Crystal & Space group & Case & Method & Remark & Result \\
\hline
ZrSn4S10 & - & sheet & TM & - & computed max. energy gap near E$_F$ 1.109 eV; computed electronic gap between occupied and empty levels 1.109 eV \\
ordered ZnTe$_{0.25}$Se$_{0.75}$ & P$\bar{4}$3m & - & r2SCAN meta-GGA & - & hole Fröhlich coupling constant 0.74; electron Fröhlich coupling constant 0.35 \\
La$_2$Ni$_3$Rh & R$\bar{3}$m & - & r2SCAN meta-GGA & - & mean Bader basin volume V$_{Bader}$ of La 19.4 Å³; mean Bader basin volume V$_{Bader}$ of Ni 14.5 Å³; mean Bader basin volume V$_{Bader}$ of Rh 18.7 Å³ \\
cubic strontium fluoride (111) on top of trigonal lanthanum oxide (0001), lattice match 3 & - & - & r2SCAN+rVV10 with HSE06 band edges & - & VBO (SrF$_2$ relative to La$_2$O$_3$) -3.60 eV; CBO (SrF$_2$ relative to La$_2$O$_3$) 0.193 eV \\
Sb2Se3 & P21/m & - & r2SCAN + SOC & The undoped crystal's own electrons and holes change the coefficient by 10 μV/K or more up to 10¹⁸ per cm³ at 600 K and up to 10¹⁹ at 900 K, and the second set's often at heavier doping and lower temperature too. Those values hang on the gap, and on giving electrons and holes the same relaxation time. r2SCAN usually makes a gap too narrow. HSE06 gives these bands a gap of 0.42 eV & intrinsic σ/τ along the most conductive axis at 600 K 0.43 ×10¹⁸ per Ω m s; intrinsic σ/τ along the most conductive axis at 900 K 1.7 ×10¹⁸ per Ω m s; undoped electrical conductivity over relaxation time along the second principal axis at 300 K 0.012 ×10¹⁸ per Ω m s; undoped electrical conductivity over relaxation time along the second principal axis at 600 K 0.31 ×10¹⁸ per Ω m s; undoped electrical conductivity over relaxation time along the second principal axis at 900 K 1.2 ×10¹⁸ per Ω m s \\
Ba3Sr2CaPd3Ag3 & C2 & -1% biaxial strain in the (100) plane & TM & - & DOS within ~0.4 eV of E$_F$ 0.531 states/eV per atom \\
La$_2$RhPtZn$_4$ & Amm2 & neutral V$_{\mathrm{La}}$ defect (13-fold site), 32-site supercell, all Δμ = 0 relative to the elemental phases & vdW-DF2 & doubtful: it includes the strain energy of another functional's geometry & ΔE$_f$ 1.46 eV \\
CeGa$_6$ & P4/nbm & - & r2SCAN meta-GGA & - & interband ε$_2$ at 3 eV 24; interband ε$_2$ at 5 eV 6.5 \\
Heusler TiNi$_2$Ga & - & - & N12 & - & wavenumber of the lowest-lying optical phonon at the Brillouin zone centre (negative if imaginary) 110.2 cm^-1 \\
Ca$_2$Ni$_3$RhGa$_4$ & P$\bar{4}$m2 & - & r2SCAN meta-GGA & - & gallium 4p occupation number per atom 2.5; occupied Ga 4p band center relative to the Fermi level -2.90 eV \\
CdI2-type SiS$_2$ & - & - & r2SCAN + SOC & - & undoped Seebeck coefficient at 900 K -322 μV K⁻¹ \\
CuAs2O4 & P42/mbc & - & B3LYP & - & computed band gap 3.44 eV \\
BaSrZnWO$_6$ & F$\bar{4}$3m & - & r2SCAN meta-GGA & - & mean Bader basin volume V$_{Bader}$ of Ba 20.6 Å³; mean Bader basin volume V$_{Bader}$ of Sr 16.6 Å³; mean Bader basin volume V$_{Bader}$ of Zn 8.4 Å³; mean Bader basin volume V$_{Bader}$ of W 8.4 Å³; mean Bader basin volume V$_{Bader}$ of O 12.6 Å³ \\
Hf$_{0.925}$Si$_{0.075}$O$_2$ & P2$_1$/c & random alloy & r2SCAN meta-GGA & - & ΔH$_{mix}$ 38.9 meV per atom; regular-solution coefficient of the mixing energy 1.684 eV per shared site; theoretical density 9.71 g/cc; departure of the cell volume from Vegard's law (positive if larger) 1.3 % \\
Ag4ZrF10 & I4/m & - & r2SCAN meta-GGA & - & nearest-neighbour bond length d(Zr–F) 2.13 Å; nearest-neighbour bond length d(Ag–F) 2.29 Å \\
Y$_2$GaTe & C2/c & Al$_{\mathrm{Ga}}$ defect, site fraction 1/10 & DFT (PBEsol) & - & substitutional energy 0.50 eV \\